Calculated properties

| Compound | Space group | Method | Unit cell volume [Å³] | Number of atoms in the cell |
|---|---|---|---|---|
| Be2BPN4 | #82 | r2SCANh | 114.7 | 16 |